r²SCAN run on warwickite MgScO(BO3), at 300 K finished: third-order force as a percentage of the second-order force for classical thermal displacements = 13, 4ph percentage of the scattering rate of heat-carrying modes = 11, 100 × κC/(κP + κC) = 10
HSE06 run on Rb2PaSnTe4 [P2/m, No. 10] finished: calculated minimum direct band gap = 1.44 eV
HSE06 run on Li2BaCaAs2 [P-3m1, No. 164], on the lattice of Li2BaCaP2 finished: calculated Eg^dir = 1.508 eV
r2SCAN+rVV10 run on NpI3Cl [Cmcm, No. 63] finished: splitting between the top valence band and the next same-spin band = 0.01 eV
HSE06+D3(BJ) run on ZrTi3S8 [R-3m] finished: mean atomic volume = 19.4 Å3/atom
r²SCAN run on SiC [Pbca] finished: ρ = 3.09 g/cc, E_coh per atom = 6.35 eV atom⁻¹ [observed: SiC (phase not stated): density = 3200 kg/m³, or 3.2 g/cm³ (filament), cohesive energy = 6.34 eV per atom]
r²SCAN run on K3NaMg2Sn2 [Pm, No. 6] finished: mean atomic volume = 37.2 Å3/atom
r²SCAN run on RbLaW2O8 [C2/m, No. 12] finished: hole Fröhlich coupling constant = 6.50, mean LO phonon frequency ωLO = 55 meV
HSE06 run on Cu2MgI4 [Cmmm, No. 65] finished: calculated Eg^dir = 1.075 eV
r2SCAN+rVV10 with HSE06 band edges run on wurtzite InAs, In-site Zr (ZrIn), in the growth that favours it most finished: E_form (EF at midgap) = 1.41 eV
r²SCAN run on Zn3InGaO6 [Cm, No. 8] finished: mh* (∥ b) = 5.7 m0, hole effective mass along the a axis = 6.1 m0
PBEsol run on K4CdAs2 [R-3m] finished: θD from the mean sound velocity = 170.3 K